Simulation summary

Q: What does r2SCAN meta-GGA give for Sc6PtSe3S2 in C2/m?
A: The cell volume V (24 atoms) is 470.9 Å³.

Q: What does DFT-LDA give for Bi3S3Se2 in I4/mmm (remark: doubtful: this method may have relaxed the cell to another structure than the given one)?
A: The cell volume V (Z = 4) is 757.7 Å³.

Task: estimate the PBE+rVV10L result for Fe6PtNi in P4/mmm.
Answer: cell volume V 97.94 Å³ and number of formula units Z 1

Q: What does r2SCAN+rVV10 give for Mg3Ru2In2 in R-3m?
A: The cell volume V (hexagonal axes, Z = 3) is 374.0 Å³.

Q: What does r2SCAN meta-GGA give for Hf6Ra2N9 in P-1?
A: The cell volume V (34 atoms) is 516.8 Å³.

Task: estimate the r2SCAN meta-GGA result for RhAgNa2F8 in Cmmm.
Answer: cell volume V (24 atoms) 336.5 Å³

Q: What does MACE-MPA-0 (machine-learned potential) give for In2RhCoO8 in P-1?
A: The cell volume V (12 atoms) is 140.0 Å³ and the volume per atom is 11.67 Å³.

Task: estimate the SevenNet-l3i5 (machine-learned potential) result for ordered InGa0.5Al0.5S3 in R3.
Answer: cell volume V (hexagonal axes, 30 atoms) 614.9 Å³ and volume per atom 20.50 Å³

Q: What does MS-B86bl give for MgCuSTe in P4/mmm?
A: The cell volume V is 79.89 Å³ and the number of atoms in the cell is 4.

Task: estimate the HSE06 hybrid DFT result for NiMnSi in P63/mmc (remark: doubtful).
Answer: cell volume V 74.80 Å³ and number of formula units Z 2

Q: What does PET-OMat-S (machine-learned potential) give for FeBa2H6 in Fm-3m?
A: The cell volume V is 495.8 Å³ and the number of formula units Z is 4.

Task: estimate the DFT (PBE) result for LiRbSe in F-43m.
Answer: cell volume V (Z = 4) 404.3 Å³

Q: What does SevenNet-l3i5 (machine-learned potential) give for Ga2NiCo4Ru in R-3m?
A: The cell volume V (hexagonal axes, Z = 3) is 284.4 Å³.

Q: What does DFT (PBEsol) give for Cs2Tl3Br5 in C2/m?
A: The cell volume V (20 atoms) is 801.5 Å³.

Task: estimate the MACE-MPA-0 (machine-learned potential) result for Zn2BeO3 in Imm2.
Answer: cell volume V (Z = 2) 124.1 Å³

Q: What does DFT (PBEsol) give for Hf2PbCaO6 in Imm2?
A: The cell volume V is 264.7 Å³ and the number of atoms in the cell is 20.

Task: estimate the r2SCAN meta-GGA result for K3Na3H2Te2 in R-3m.
Answer: cell volume V (hexagonal axes) 773.4 Å³, number of atoms in the cell 30 and volume per atom 25.78 Å³

Q: What does MACE-MPA-0 (machine-learned potential) give for fluorite-type nickel disilicide?
A: The cell volume V (Z = 4) is 161.6 Å³ and the volume per atom is 13.47 Å³.

Q: What does r2SCAN meta-GGA give for UNa8P in P4/nmm?
A: The cell volume V (20 atoms) is 704.8 Å³.

Q: What does r2SCAN meta-GGA give for SrCaMg2Si2 in P21/m?
A: The cell volume V is 288.1 Å³, the number of formula units Z is 2 and the volume per atom is 24.01 Å³.

Task: estimate the MACE-MPA-0 (machine-learned potential) result for TiAl2ZnO6 in R3.
Answer: cell volume V (hexagonal axes) 288.3 Å³ and number of atoms in the cell 30

Task: estimate the optB86b-vdW result for WGaBiO6 in P312.
Answer: cell volume V (9 atoms) 115.4 Å³

Q: What does rVV10 give for α-HgI2 in P42/nmc?
A: The cell volume V is 246.0 Å³, the number of atoms in the cell is 6 and the volume per atom is 41.01 Å³.

Q: What does DFT (PBE) give for Ni2Sc in Fd-3m?
A: The cell volume V is 330.5 Å³ and the number of formula units Z is 8.

Q: What does PET-OMAD-S (machine-learned potential) give for GeSi7 in P3m1?
A: The cell volume V is 162.5 Å³, the number of atoms in the cell is 8 and the volume per atom is 20.31 Å³.

Task: estimate the DFT (PBEsol) result for BaSrCa2Zn4Si4 in C2/m.
Answer: cell volume V 537.5 Å³ and number of atoms in the cell 24

Task: estimate the r2SCAN meta-GGA result for FeLaNaH6 in F-43m.
Answer: cell volume V (36 atoms) 357.1 Å³

Q: What does DFT (PBE) give for AuRhSc2Sb2 in I-42d?
A: The cell volume V is 528.5 Å³ and the number of formula units Z is 4.

Task: estimate the r2SCAN meta-GGA result for wurtzite InAs in P63mc.
Answer: cell volume V (4 atoms) 114.0 Å³

Q: What does AM05 give for LaAu2Zn2 in I4/mmm?
A: The cell volume V (10 atoms) is 199.2 Å³.

Q: What does MACE-MPA-0 (machine-learned potential) give for TiNbO4 in Pmn21?
A: The cell volume V (Z = 2) is 138.0 Å³ and the volume per atom is 11.50 Å³.

Task: estimate the HSE06 hybrid DFT result for TlP (thallium phosphide) in P63mc.
Answer: cell volume V 109.3 Å³, number of formula units Z 2 and volume per atom 27.33 Å³